First-principles data

* YScPt2Ga2 in P-3m1, No. 164: r²SCAN V_zz(Y) -2.82 ×10²¹ V/m², (V_xx − V_yy)/V_zz at the Y site 0.00, V_zz(Sc) 0.52 ×10²¹ V/m², (V_xx − V_yy)/V_zz at the Sc site 0.00, magnitude of C_Q(Sc) 2.76 MHz, max. NQR freq. (Sc) 0.592 MHz
* MoFe3Al6Si2 in R-3m, No. 166: r²SCAN ΔH_f -0.19 eV per atom
* HfCr2 in Cmcm, No. 63: r²SCAN net spin moment with SOC 0.07 μB per formula unit
* HfZrTi2N4 in R-3m, No. 166, W substituting for Hf (WHf), substitution level 1/4: MS-B86bl (remark: doubtful: it includes the strain energy of another functional's geometry) substitutional energy 3.76 eV